{"formula": "Mo5NiP2", "sg": "P42", "xc": "r2SCAN+rVV10", "total spin moment [μB/formula unit]": 0.00}
{"formula": "Zn9CuMn2", "sg": "P-1", "xc": "DFT (r2SCAN)", "net moment [μB/formula unit]": 0.00}
{"formula": "Cr5Si3", "sg": "I4/mcm", "xc": "rev-vdW-DF2", "net moment m per formula unit [μ_B]": 0.00}
{"formula": "N2H8MoCl6", "sg": "C2/m", "xc": "r2SCAN+U+rVV10", "total spin moment per formula unit [μB]": 0.00}
{"formula": "Ga2Y", "sg": "P6/mmm", "xc": "DFT (r2SCAN)", "net moment m per formula unit [μ_B]": 0.00}
{"formula": "orthorhombic barium bromide", "sg": "Pnma", "xc": "r2SCAN+rVV10", "total spin moment [μB/formula unit]": 0.00}
{"formula": "Hg2LiNa", "sg": "P4/mmm", "xc": "DFT (r2SCAN)", "magnetic moment per formula unit [μB]": 0.00}
{"formula": "CrLi2O3", "sg": "C2/c", "xc": "DFT (r2SCAN)", "total magnetic moment [μB/formula unit]": 2.00}
{"formula": "NbTiF6", "sg": "Fm-3m", "xc": "DFT-PBEsol", "remark": "doubtful: a missing or small moment may come from starting with too little spin, or none", "net magnetic moment [μB per formula unit]": 0.39}
{"formula": "Li2Au", "sg": "P6/mmm", "xc": "DFT (r2SCAN)", "net magnetic moment [μB per formula unit]": 0.00}
{"formula": "HfTeCl2", "sg": "Immm", "xc": "DFT-PBE", "magnetic moment [μB/formula unit]": 0.00}
{"formula": "Os4FeMn3", "sg": "P4/mmm", "xc": "DFT (r2SCAN)", "magnetic moment [μB per formula unit]": 0.30}
{"formula": "UCuNaS4", "sg": "P2_1/m", "xc": "DFT (r2SCAN)", "net magnetic moment [μB per formula unit]": 0.00}
{"formula": "TiBa2SiP4", "sg": "C2", "xc": "DFT (r2SCAN)", "magnetic moment [μB/formula unit]": 0.00}
{"formula": "Ga6SbBr6Cl5", "sg": "C2", "xc": "rev-vdW-DF2", "magnetic moment [μB/formula unit]": 0.00}
{"formula": "Hf7Re(P2O7)8", "sg": "P1", "xc": "DFT (r2SCAN)", "remark": "the magnetic order is undecided", "M_tot [μB per formula unit]": 3.00}
{"formula": "CdCu4Si2S7", "sg": "Cc", "xc": "DFT (r2SCAN)", "magnetic moment per formula unit [μB]": 0.00}
{"formula": "InMnGe", "sg": "P4/nmm", "xc": "DFT-PBEsol", "remark": "another spin order may be lower", "total spin moment [μB per formula unit]": 2.23}
{"formula": "Pt5NiSn5", "sg": "P21/m", "xc": "DFT-PBE", "net moment m per formula unit [μ_B]": 0.00}
{"formula": "HfGe", "sg": "Cmcm", "xc": "DFT (r2SCAN)", "magnetic moment [μB/formula unit]": 0.00}
{"formula": "LiFeO2", "sg": "I41/amd", "xc": "DFT-PBEsol", "total spin moment [μB/formula unit]": 0.00}
{"formula": "Sc11Lu4O21", "sg": "P-1", "xc": "DFT-PBEsol", "total magnetic moment [μB per formula unit]": 0.00}
{"formula": "Nb5Sb2Te2", "sg": "C2/m", "xc": "r2SCAN+rVV10", "total magnetic moment per formula unit [μB]": 0.00}
{"formula": "Nb2CoCaBa2F14", "sg": "C2/c", "xc": "r2SCAN+U", "remark": "the magnetic order is undecided", "net magnetic moment [μB per formula unit]": 1.0}